Formula & Symmetry & Method & Remark & S K-edge XANES first-peak cross section (BSE) [Mb] \\
\hline
monoclinic ordered AgTe$_{0.5}$S$_{1.5}$ & Cc, #9 & the Bethe-Salpeter equation for an X-ray absorption spectrum (on r2SCAN's bands) & at one of S's 3 sites & 0.26 \\